DFT (r2SCAN) gives Ba3W2O9 (space group R-3c) a separation between the self-trapped electron level and the bottom of the conduction band of 1.97 eV and an electron self-trapping energy of 0.74 eV.